Calculated properties

Compound, Symmetry, Functional, Cell volume (40 atoms) [Å³]
cubic Ba2ZrPbO6, No. 225, optB88-vdW, 629.9